DFT-r2SCAN gives Pd2Ni2TiHf2As4 (space group Pm) (600 K) a third-order force as a percentage of the second-order force for classical thermal displacements of 25, a 100 × τ_4ph⁻¹/τ_total⁻¹ for heat-carrying modes of 6 and a tunnelling contribution as a percentage of thermal conductivity of 8.
r²SCAN+rVV10 gives BaGd2Te4 (space group Pnma) (at 600 K) a third-order force as a percentage of the second-order force for classical thermal displacements of 28, a 100 × τ_4ph⁻¹/τ_total⁻¹ for heat-carrying modes of 13 and a tunnelling contribution as a percentage of thermal conductivity of 23.
DFT-r2SCAN predicts that Zr2S (space group Pnnm) (at 300 K) has a third-order force as a percentage of the second-order force for classical thermal displacements of 14, a 100 × τ_4ph⁻¹/τ_total⁻¹ for heat-carrying modes of 2 and a tunnelling contribution as a percentage of thermal conductivity of 4.
r²SCAN+rVV10 predicts that SnCaS2F (space group P4/nmm) (300 K) has a third-order force as a percentage of the second-order force for classical thermal displacements of 21, a 100 × τ_4ph⁻¹/τ_total⁻¹ for heat-carrying modes of 11 and a tunnelling contribution as a percentage of thermal conductivity of 5.
DFT-r2SCAN predicts that TlBS2 (space group R-3m) (600 K) has a third-order force as a percentage of the second-order force for classical thermal displacements of 23, a 100 × τ_4ph⁻¹/τ_total⁻¹ for heat-carrying modes of 26 and a tunnelling contribution as a percentage of thermal conductivity of 54.
DFT-r2SCAN gives ZnCuF4 (space group C2/c) (300 K) a third-order force as a percentage of the second-order force for classical thermal displacements of 21, a 100 × τ_4ph⁻¹/τ_total⁻¹ for heat-carrying modes of 15 and a tunnelling contribution as a percentage of thermal conductivity of 18.
r²SCAN+U predicts that FeB2O4 (space group P-1) (600 K) has a third-order force as a percentage of the second-order force for classical thermal displacements of 16, a 100 × τ_4ph⁻¹/τ_total⁻¹ for heat-carrying modes of 12 and a tunnelling contribution as a percentage of thermal conductivity of 13.
DFT-r2SCAN gives SnMg2GeP4 (space group I-4) (600 K) a third-order force as a percentage of the second-order force for classical thermal displacements of 24, a 100 × τ_4ph⁻¹/τ_total⁻¹ for heat-carrying modes of 13 and a tunnelling contribution as a percentage of thermal conductivity of 2.